Calculated properties

Calculations on Cs₂RbAsF₆ (Fm3̄m) with N12-SX yield a unit cell volume of 846.6 Å³, a number of atoms in the cell of 40 and a volume per atom of 21.16 Å³.